DFT results

compound & symmetry & functional & result & observed \\
\hline
Y$_{2}$IrPtAl$_{4}$ & Amm2, no. 38 & r²SCAN & electrons per atom (filled shells, Al 3p) 2.2; band centre from the Fermi level (filled shells, Al 3p) -3.05 eV & - \\
phenacite-type Ge$_{3}$N$_{4}$ & - & HSE & lattice constant a 8.026 Å; lattice constant c 3.074 Å; density 5.306 g/cm³; mean distance to the nearest neighbour 1.830 Å; shortest distance between two atoms 1.827 Å & a = 8.032, c = 3.078 Å (β); Ge3N4 (phase not stated): density = 5.25 g/cm³ (300 K) \\